Computed values

[r2SCAN+rVV10] NiO₂ (space group Pnnm): theoretical density = 5.94 g cm⁻³, energy of cohesion = 4.39 eV atom⁻¹, electronic DOS g(E_F) = 0.20 per eV per atom
[r2SCAN+D3(BJ)] Ga2SeS (space group P63mc), sheet, 4 layers: cleavage energy = 0.28 J/m²
[r2SCAN with spin-orbit coupling, self-consistent] WMnB (space group Pnma): MAE per unit volume K in r2SCAN with self-consistent spin-orbit coupling = 1.69 MJ/m³, MAE per magnetic atom (r2SCAN, self-consistent) = 0.337 meV
[PET-OMAD-S (machine-learned potential)] xenotime YPO₄ (space group I4₁/amd): modulus of rigidity (Hill average) = 65.33 GPa, polycrystalline Young's modulus (Hill) = 170.1 GPa, elastic stiffness constant C11 = 262.3 GPa, elastic stiffness constant C12 = 32.80 GPa, elastic stiffness constant C13 = 94.14 GPa, elastic stiffness constant C33 = 356.9 GPa
[a learned potential, on a structure that the potential relaxed and DFT didn't] LiNiRuGe (space group Pnma): MLIP-relaxed volume (no DFT relaxation) = 11.85 Å³/atom, E_f (MLIP energy and geometry, not DFT-relaxed) = -0.301 eV atom⁻¹, MLIP energy above competing phases (MLIP-relaxed structure, no DFT relaxation) = 14 meV atom⁻¹
[r2SCAN, of the electrons alone, at long wavelengths] LiAl2Se3I (space group Cm): optical birefringence = 0.126, RI = 2.149
[rev-vdW-DF2] ErSI (space group Pmmn): formation energy from the elements = -1.85 eV atom⁻¹
[HSE06] Li5Al3Si2As2 (space group I-4m2): magnetization M = 0.00 μ_B/atom
[PBE] PrNiGe (space group I4₁md) (remark: 4f moments left out): magnetization M = 0.00 μ_B/atom
[PBE] VOsSi (space group P6₃/mmc): theoretical density = 11.14 g cm⁻³, energy of cohesion = 6.44 eV atom⁻¹, electronic DOS g(E_F) = 0.77 per eV per atom
[r2SCAN] CsGaCr₂O₈ (space group C2/m), temperature: 300: ratio of largest to smallest principal lattice thermal conductivity at room temperature from the phonon Boltzmann equation at the r²SCAN level = 2.77, proportion of the phonon thermal conductivity due to interband tunnelling at room temperature in r2SCAN = 18 %, four-phonon (4ph) share of scattering among the phonons responsible for heat transport at room temperature from the Peierls–Boltzmann equation in r2SCAN = 22 %
[HSE06@PBE] CaF2 (space group Fm-3m), +1% biaxial strain in the (111) plane: calculated electronic band gap = 9.43 eV; vs measured: unstrained CaF2 (Fm-3m): band gap = 12.1 eV
[r2SCAN] LiDyTi₂O₆ (space group Pmc2₁): hydrostatic piezoelectric coefficient d_h = 13.3 pC/N, lowest principal piezoelectric d coefficient (E ∥ polar axis) = -7.5 pC/N, largest shear component of the piezoelectric tensor d_ij = 45.2 pC/N, k²_max (thickness-shear mode) = 31.2 %
[r2SCAN] hexagonal Li₂O₂ (space group P6₃/mmc): formation energy from the elements = -1.53 eV atom⁻¹; vs measured: formation enthalpy = -634.3 kJ/mol (298 K)
[r2SCAN] ZrSiC₂ (space group P3m1): V/N = 13.4 Å³/atom
[GW (G0W0@PBE)] TiSiC₂ (space group P-4m2): calculated electronic band gap = 1.19 eV